Q: What unit cell volume has been measured for Be2SiO4 (phenacite, R-3, hexagonal axes, Z = 18)?
A: 1097 Å³.